Computed values

Crystal; Symmetry; System; Method; Remark; Result
Rb2CrU2S6; C2/m, #12; -; hybrid DFT (HSE06); -; calculated band-gap energy 1.5 eV
non-crystalline Hf0.54Al0.46O1.77; -; -; r2SCAN+rVV10; "a learned potential made the glass; this method failed its lab check; its conductivities tend to be low"; "kAF (T = 300 K) 0.845 W m-1 K-1; thermal diffusivity κ/(ρc) at room temperature 0.339 mm²/s"
CdBeSe2; Cm; -; DFT (r2SCAN); -; calculated Eg (direct) 2.017 eV
Pb2HgO2F2; C2/m, #12; -; DFT (r2SCAN); -; "in-plane electron mass 0.75 m0; electron density-of-states effective mass 1.1 m0; CB effective density of states at room temperature 2.9e+19 cm⁻³; energy separation between the two lowest conduction bands 0.89 eV; hole effective mass mp* 1.8 m0; effective hole mass in the layer plane 2.4 m0"
ZnBeGe2N4; I-4, #82; conduction electrons; r2SCAN+SOC; -; "maximum PF/τ at room temperature 2.1 ×10¹⁰ W/(m K² s); maximum PF/τ at 600 K 5.7 ×10¹⁰ W/(m K² s); maximum PF/τ at 900 K 10 ×10¹⁰ W/(m K² s)"
NiAu2Sn4; C2/m; -; DFT (r2SCAN); -; mean atomic volume 22 Å3/atom
Li4Ga3Si3O12Br sodalite; -; -; DFT (r2SCAN); signs depend on the cell's orientation; optical-phonon contribution to the Pockels tensor element r41 -0.24 pm/V
CaSnSb; Cmcm, #63; -; r2SCAN+rVV10; -; "unscreened free-electron (Drude) plasma energy 5.76 eV; smallest eigenvalue of the unscreened plasma frequency tensor 5.18 eV; lowest plasmon excitation energy 13.79 eV; Q_LSP (−ε′/ε″) at 633 nm 0.56; solar absorptance αs (opaque) 30 %; visible transmittance T_vis at a film thickness of 10 nm 24 %"